DFT results

- 6H-BaRuO3: r²SCAN+DMFT at 600 K resistivity's change with a tenth of the assumed scattering rate 20 %, paramagnet's electronic thermal conductivity at 600 K by DMFT 4.2 W/(m K), paramagnet's power factor at 600 K by DMFT 1.8 μW/(cm K²)
- Fe3Ni5 intermetallic (Cmmm): r²SCAN+DMFT at 600 K with a fixed double counting resistivity's change with a tenth of the assumed scattering rate 6 %, paramagnet's power factor at 600 K by DMFT 1.1 μW/(cm K²), paramagnet's electronic thermal conductivity at 600 K by DMFT 17.8 W/(m K)
- Mn3Co3Ga2 intermetallic (Pmmm): r²SCAN+DMFT at 600 K with a fixed double counting resistivity's change with a tenth of the assumed scattering rate 8 %, paramagnet's power factor at 600 K by DMFT 0.4 μW/(cm K²), paramagnet's electronic thermal conductivity at 600 K by DMFT 11.4 W/(m K)